Compound & Space group & Theory & Surface energy γ [J m⁻²] \\
\hline
Sb3AsS4Br3Cl (201) & P1 & r2SCAN+rVV10 & 0.21 \\
Be3TaN3 (11-20) & P-6m2 & r²SCAN & 2.72 \\